Simulation summary

MgNiIn (Pnma) was studied in r2SCAN, where its states at the Fermi level per eV per atom of its element (Ni 3d) equals 0.44, its states at the Fermi level per eV per atom of its element (In 5s) equals 0.064 and its states at the Fermi level per eV per atom of its element (In 5p) equals 0.52. Nb₉Co₄Ge (I4/mcm) was studied in r2SCAN, where its states at the Fermi level per eV per atom of its element (Nb 4d) equals 0.68, its states at the Fermi level per eV per atom of its element (Co 3d) equals 0.77, its states at the Fermi level per eV per atom of its element (Ge 4s) equals 0.012 and its states at the Fermi level per eV per atom of its element (Ge 4p) equals 0.12. Within r²SCAN+rVV10, La₂YSnN (P4/mmm) is found to have a states at the Fermi level per eV per atom of its element (La 5d) of 0.84, a states at the Fermi level per eV per atom of its element (La 4f) of 0.13, a states at the Fermi level per eV per atom of its element (Y 4d) of 0.89, a states at the Fermi level per eV per atom of its element (Sn 5s) of 0.022, a states at the Fermi level per eV per atom of its element (Sn 5p) of 0.24 and a states at the Fermi level per eV per atom of its element (N 2p) of 0.087. Ta₃ZnC₂ (P6₃/mmc) was studied in r2SCAN, where its states at the Fermi level per eV per atom of its element (Ta 5d) equals 0.61, its states at the Fermi level per eV per atom of its element (Zn 3d) equals 0.026 and its states at the Fermi level per eV per atom of its element (C 2p) equals 0.14. Within r2SCAN, Sr₂RhIrN₂ (Pmmm) is found to have a states at the Fermi level per eV per atom of its element (Sr 4d) of 0.14, a states at the Fermi level per eV per atom of its element (Rh 4d) of 0.55, a states at the Fermi level per eV per atom of its element (Ir 5d) of 0.44 and a states at the Fermi level per eV per atom of its element (N 2p) of 0.23. Sc₃Zr₃RuBi₂ (P6̄2m) was studied in r2SCAN, where its states at the Fermi level per eV per atom of its element (Sc 3d) equals 0.69, its states at the Fermi level per eV per atom of its element (Zr 4d) equals 1.31, its states at the Fermi level per eV per atom of its element (Ru 4d) equals 0.76, its states at the Fermi level per eV per atom of its element (Bi 6s) equals 0.009 and its states at the Fermi level per eV per atom of its element (Bi 6p) equals 0.077. Within r2SCAN, CaPtIn3 (I4mm) is found to have a states at the Fermi level per eV per atom of its element (Ca 3d) of 0.33, a states at the Fermi level per eV per atom of its element (Pt 5d) of 0.29, a states at the Fermi level per eV per atom of its element (In 5s) of 0.060 and a states at the Fermi level per eV per atom of its element (In 5p) of 0.46. K₆TcP₄ (P6₃mc) was studied in r²SCAN+rVV10, where its states at the Fermi level per eV per atom of its element (Tc 4d) equals 1.80 and its states at the Fermi level per eV per atom of its element (P 3p) equals 0.54. Sc4AsTe2Se (P2/m) was studied in r2SCAN, where its states at the Fermi level per eV per atom of its element (Sc 3d) equals 0.86, its states at the Fermi level per eV per atom of its element (As 4s) equals 0.005, its states at the Fermi level per eV per atom of its element (As 4p) equals 0.041, its states at the Fermi level per eV per atom of its element (Te 5s) equals 0.004, its states at the Fermi level per eV per atom of its element (Te 5p) equals 0.071 and its states at the Fermi level per eV per atom of its element (Se 4p) equals 0.035. La₂MnPd₃Sb₄ (P4̄m2) was studied in r2SCAN, where its states at the Fermi level per eV per atom of its element (La 5d) equals 0.42, its states at the Fermi level per eV per atom of its element (La 4f) equals 0.058, its states at the Fermi level per eV per atom of its element (Mn 3d) equals 0.27, its states at the Fermi level per eV per atom of its element (Pd 4d) equals 0.19, its states at the Fermi level per eV per atom of its element (Sb 5s) equals 0.036 and its states at the Fermi level per eV per atom of its element (Sb 5p) equals 0.20. Within r2SCAN, FeInUS3 (Cmcm) is found to have a states at the Fermi level per eV per atom of its element (Fe 3d) of 1.02, a states at the Fermi level per eV per atom of its element (In 5s) of 0.004, a states at the Fermi level per eV per atom of its element (In 5p) of 0.054, a states at the Fermi level per eV per atom of its element (U 6d) of 0.29, a states at the Fermi level per eV per atom of its element (U 5f) of 0.88 and a states at the Fermi level per eV per atom of its element (S 3p) of 0.075. Within r2SCAN, Sc₃FeCo₈ (R3m) is found to have a states at the Fermi level per eV per atom of its element (Sc 3d) of 0.45, a states at the Fermi level per eV per atom of its element (Fe 3d) of 0.88 and a states at the Fermi level per eV per atom of its element (Co 3d) of 1.04. MgAg₂Al (Fm3̄m) was studied in r2SCAN, where its states at the Fermi level per eV per atom of its element (Ag 4d) equals 0.034 and its states at the Fermi level per eV per atom of its element (Al 3p) equals 0.41. TaFeAl (Imma) was studied in r2SCAN, where its states at the Fermi level per eV per atom of its element (Ta 5d) equals 0.68, its states at the Fermi level per eV per atom of its element (Fe 3d) equals 0.52 and its states at the Fermi level per eV per atom of its element (Al 3p) equals 0.11. SrFeCoGe2 (I-4m2) was studied in r2SCAN, where its states at the Fermi level per eV per atom of its element (Sr 4d) equals 0.15, its states at the Fermi level per eV per atom of its element (Fe 3d) equals 0.91, its states at the Fermi level per eV per atom of its element (Co 3d) equals 0.57, its states at the Fermi level per eV per atom of its element (Ge 4s) equals 0.028 and its states at the Fermi level per eV per atom of its element (Ge 4p) equals 0.18. V4W3Cr2 (C2/m) was studied in r2SCAN, where its states at the Fermi level per eV per atom of its element (V 3d) equals 0.86, its states at the Fermi level per eV per atom of its element (W 5d) equals 0.36 and its states at the Fermi level per eV per atom of its element (Cr 3d) equals 0.49. Within r²SCAN+rVV10, HgSn₃SbP (P2₁/m) is found to have a states at the Fermi level per eV per atom of its element (Hg 5d) of 0.011, a states at the Fermi level per eV per atom of its element (Sn 5s) of 0.048, a states at the Fermi level per eV per atom of its element (Sn 5p) of 0.35, a states at the Fermi level per eV per atom of its element (Sb 5s) of 0.041, a states at the Fermi level per eV per atom of its element (Sb 5p) of 0.18 and a states at the Fermi level per eV per atom of its element (P 3p) of 0.15. Within r2SCAN, Ta₄WS₈ (P6₃/mmc) is found to have a states at the Fermi level per eV per atom of its element (W 5d) of 0.30, a states at the Fermi level per eV per atom of its element (Ta 5d) of 0.067 and a states at the Fermi level per eV per atom of its element (S 3p) of 0.029. Within r2SCAN, Ni₆PdAl (P4/mmm) is found to have a states at the Fermi level per eV per atom of its element (Ni 3d) of 0.98, a states at the Fermi level per eV per atom of its element (Pd 4d) of 0.69 and a states at the Fermi level per eV per atom of its element (Al 3p) of 0.20. Within r2SCAN, LaPt₃Ga₂ (P6/mmm) is found to have a states at the Fermi level per eV per atom of its element (La 5d) of 0.44, a states at the Fermi level per eV per atom of its element (La 4f) of 0.069, a states at the Fermi level per eV per atom of its element (Pt 5d) of 0.18, a states at the Fermi level per eV per atom of its element (Ga 4s) of 0.032 and a states at the Fermi level per eV per atom of its element (Ga 4p) of 0.21. La2Au5Al8Si2 (Cmmm) was studied in r2SCAN, where its states at the Fermi level per eV per atom of its element (La 5d) equals 0.76, its states at the Fermi level per eV per atom of its element (La 4f) equals 0.084, its states at the Fermi level per eV per atom of its element (Au 5d) equals 0.061, its states at the Fermi level per eV per atom of its element (Al 3p) equals 0.32 and its states at the Fermi level per eV per atom of its element (Si 3p) equals 0.21. Within r²SCAN+rVV10, Tl₂Mn₂InSe₆ (C2/m) is found to have a states at the Fermi level per eV per atom of its element (Tl 6s) of 0.067, a states at the Fermi level per eV per atom of its element (Tl 6p) of 0.13, a states at the Fermi level per eV per atom of its element (Mn 3d) of 0.39, a states at the Fermi level per eV per atom of its element (In 5s) of 0.022, a states at the Fermi level per eV per atom of its element (In 5p) of 0.036 and a states at the Fermi level per eV per atom of its element (Se 4p) of 0.36. Within r2SCAN, TiNi2Ir (P4/mmm) is found to have a states at the Fermi level per eV per atom of its element (Ti 3d) of 0.18, a states at the Fermi level per eV per atom of its element (Ni 3d) of 0.66 and a states at the Fermi level per eV per atom of its element (Ir 5d) of 0.42. TaRu₃ (Pm3̄m) was studied in r2SCAN, where its states at the Fermi level per eV per atom of its element (Ta 5d) equals 0.52 and its states at the Fermi level per eV per atom of its element (Ru 4d) equals 1.03.